With revTPSS, we obtain for alpha-CaF₂ a formation energy of -3.9 eV/atom. In the lab, it shows a formation enthalpy of -1219.6 kJ/mol (fluorite, 298 K).

With DFT-PBE, we obtain for LaAuSn (space group F-43m) a formation energy of -0.9 eV/atom.

Calculations on Na₆Si₂O₇ (space group #1) (non-spin-polarized) with DFT-r2SCAN yield a formation energy of -2.4 eV/atom. Experimentally, Na6Si2O7 (phase not stated) has a formation enthalpy of -3583 kJ/mol, or -2.4755 eV/atom (298 K).

With DFT-r2SCAN, we obtain for Tl₂Hg₃Se₄ (space group #15) a formation energy of -0.3 eV/atom.

With DFT-PBEsol, we obtain for IrAlSi (space group F-43m) a formation energy of -0.6 eV/atom.

Calculations on Mn(OH)₃ (space group #1) with r2SCAN+rVV10 yield a formation energy of -1.4 eV/atom. In experiments on Mn(OH)3 (amorphous), the formation enthalpy is -212 kcal/mol (298 K).

With DFT-r2SCAN, we obtain for LiYAl₂ (space group #216) a formation energy of -0.2 eV/atom.

With DFT-PBE, we obtain for CaAu₂ (space group #74) a formation energy of -0.7 eV/atom.

Calculations on LiHg₂Tl (space group #225) with DFT-r2SCAN yield a formation energy of -0.2 eV/atom.

With DFT-r2SCAN, we obtain for BaLa₂O₄ (space group #11) a formation energy of -3.3 eV/atom.

With DFT-r2SCAN, we obtain for MgGeO₃ (space group #33) a formation energy of -2.3 eV/atom. In the lab, MgGeO3 (phase not stated) shows a formation enthalpy of -1208.3 kJ/mol (298 K).

Calculations on RhIrTe₂ (space group #164) with r2SCAN+rVV10 yield a formation energy of -0.2 eV/atom.

With DFT-r2SCAN, we obtain for Li₁₀Hf₂MoN₈ (space group #12) a formation energy of -1.0 eV/atom.

With r2SCAN+U+rVV10, we obtain for MnBrCl (space group #31) a formation energy of -1.4 eV/atom.

With DFT-r2SCAN, we obtain for Lu₆UO₁₂ (space group #148) a formation energy of -3.8 eV/atom.

With DFT-PBE, we obtain for Cs₂AuAs (space group #63) a formation energy of -0.5 eV/atom.